Compound; Symmetry; Case; Method; Bulk modulus [GPa]
Sn₃TeSe₆; P2₁/m, #11; -; r2SCAN+rVV10; 28
BaPdSi₃; I4mm, #107; -; r2SCAN; 81
Ni₆Co₂Cu₃Al; Immm, #71; -; MACE-MPA-0 (machine-learned potential); 173
PuIr₃B₂; P6/mmm, #191; -; r2SCAN; 262
Ti2WP2; P4/mbm; -; PET-OMAD-S (machine-learned potential); 183
magnesium zirconate; R3c, #161; -; r2SCAN; 161
LaNiZr2N4; Cmcm; -; r2SCAN; 205
Sc₄IrZn₂Al; R-3m, #166; -; r2SCAN; 100
HgTlInSnI₄; Cm, #8; -; MACE-MPA-0 (machine-learned potential); 6
Cr₂CdC; R3m, #160; cell parameters taken from Cr₂AlC; PBEsol; 287